Computed values

compound, space group, system, method, lattice thermal conductivity [W/(m K)], isotopically pure lattice thermal conductivity [W/(m K)], lattice thermal conductivity in 100 nm grains [W/(m K)], lattice thermal diffusivity [mm²/s], isochoric heat capacity [MJ/(m³ K)], heat capacity weighted anharmonic linewidth percent of frequency
ScVO4, P2/c, at 300 kelvin, DFT (r2SCAN), 3.2, 3.2, 3.0, 1.1, 2.96, 4.8